DFT results

Crystal & Symmetry & Functional & Result \\
\hline
Y$_2$O$_2$(O$_2$) & C2/m, no. 12 & r²SCAN & square root of the per-axis mean-square displacement (MSD) of Y at 0 K 0.034 angstrom; square root of the per-axis mean-square displacement (MSD) of O at 0 K 0.055 angstrom \\
CsNaPH & P3m1, no. 156 & r²SCAN+rVV10 & square root of the per-axis mean-square displacement (MSD) of Cs at 0 K 0.052 angstrom; square root of the per-axis mean-square displacement (MSD) of Na at 0 K 0.077 angstrom; square root of the per-axis mean-square displacement (MSD) of P at 0 K 0.067 angstrom; square root of the per-axis mean-square displacement (MSD) of H at 0 K 0.182 angstrom \\
Ba3LaInS6 & R-3c & r²SCAN+rVV10 & square root of the per-axis mean-square displacement (MSD) of Ba at 0 K 0.040 angstrom; square root of the per-axis mean-square displacement (MSD) of La at 0 K 0.036 angstrom; square root of the per-axis mean-square displacement (MSD) of In at 0 K 0.038 angstrom; square root of the per-axis mean-square displacement (MSD) of S at 0 K 0.054 angstrom \\
potassium erbium bis(sulfate) & P2$_1$/c, no. 14 & r²SCAN & square root of the per-axis mean-square displacement (MSD) of K at 0 K 0.067 angstrom; square root of the per-axis mean-square displacement (MSD) of Er at 0 K 0.032 angstrom; square root of the per-axis mean-square displacement (MSD) of S at 0 K 0.041 angstrom; square root of the per-axis mean-square displacement (MSD) of O at 0 K 0.062 angstrom \\
Ca$_4$CeN$_4$ & C2/m, no. 12 & r²SCAN & square root of the per-axis mean-square displacement (MSD) of Ca at 0 K 0.047 angstrom; square root of the per-axis mean-square displacement (MSD) of Ce at 0 K 0.032 angstrom; square root of the per-axis mean-square displacement (MSD) of N at 0 K 0.064 angstrom \\
A15 Mo$_3$Al & - & r²SCAN & square root of the per-axis mean-square displacement (MSD) of Mo at 0 K 0.031 angstrom; square root of the per-axis mean-square displacement (MSD) of Al at 0 K 0.046 angstrom \\
InGeSe & R$\bar{3}$m, no. 166 & r²SCAN+rVV10 & square root of the per-axis mean-square displacement (MSD) of In at 0 K 0.042 angstrom; square root of the per-axis mean-square displacement (MSD) of Ge at 0 K 0.042 angstrom; square root of the per-axis mean-square displacement (MSD) of Se at 0 K 0.045 angstrom \\
KMnBr$_3$ & Pnma, no. 62 & r²SCAN+U+rVV10 & square root of the per-axis mean-square displacement (MSD) of K at 0 K 0.068 angstrom; square root of the per-axis mean-square displacement (MSD) of Mn at 0 K 0.053 angstrom; square root of the per-axis mean-square displacement (MSD) of Br at 0 K 0.051 angstrom \\
magnesium metaborate & Pbcn, no. 60 & r²SCAN & square root of the per-axis mean-square displacement (MSD) of Mg at 0 K 0.057 angstrom; square root of the per-axis mean-square displacement (MSD) of B at 0 K 0.054 angstrom; square root of the per-axis mean-square displacement (MSD) of O at 0 K 0.058 angstrom \\
Pt$_2$VS$_6$ & P$\bar{1}$, no. 2 & r²SCAN+rVV10 & square root of the per-axis mean-square displacement (MSD) of Pt at 0 K 0.030 angstrom; square root of the per-axis mean-square displacement (MSD) of V at 0 K 0.048 angstrom; square root of the per-axis mean-square displacement (MSD) of S at 0 K 0.049 angstrom \\
BiTiRuO$_6$ & P312, no. 149 & r²SCAN & square root of the per-axis mean-square displacement (MSD) of Bi at 0 K 0.034 angstrom; square root of the per-axis mean-square displacement (MSD) of Ti at 0 K 0.043 angstrom; square root of the per-axis mean-square displacement (MSD) of Ru at 0 K 0.032 angstrom; square root of the per-axis mean-square displacement (MSD) of O at 0 K 0.057 angstrom \\
YAlTiO5 & Pbam & r²SCAN & square root of the per-axis mean-square displacement (MSD) of Y at 0 K 0.035 angstrom; square root of the per-axis mean-square displacement (MSD) of Al at 0 K 0.042 angstrom; square root of the per-axis mean-square displacement (MSD) of Ti at 0 K 0.036 angstrom; square root of the per-axis mean-square displacement (MSD) of O at 0 K 0.053 angstrom \\
Rh2O3(II)-type iron sesquioxide & Pbcn, no. 60 & r²SCAN+U & square root of the per-axis mean-square displacement (MSD) of Fe at 0 K 0.039 angstrom; square root of the per-axis mean-square displacement (MSD) of O at 0 K 0.053 angstrom \\
Na2Co(SeO4)2·2H2O & P-1 & r²SCAN+U & square root of the per-axis mean-square displacement (MSD) of Na at 0 K 0.074 angstrom; square root of the per-axis mean-square displacement (MSD) of Co at 0 K 0.044 angstrom; square root of the per-axis mean-square displacement (MSD) of H at 0 K 0.133 angstrom; square root of the per-axis mean-square displacement (MSD) of Se at 0 K 0.038 angstrom; square root of the per-axis mean-square displacement (MSD) of O at 0 K 0.065 angstrom \\
ZnSbF7 & Imma & r²SCAN & square root of the per-axis mean-square displacement (MSD) of Zn at 0 K 0.047 angstrom; square root of the per-axis mean-square displacement (MSD) of Sb at 0 K 0.041 angstrom; square root of the per-axis mean-square displacement (MSD) of F at 0 K 0.074 angstrom \\
orthorhombic dicobalt silicide & - & r²SCAN & square root of the per-axis mean-square displacement (MSD) of Co at 0 K 0.038 angstrom; square root of the per-axis mean-square displacement (MSD) of Si at 0 K 0.047 angstrom \\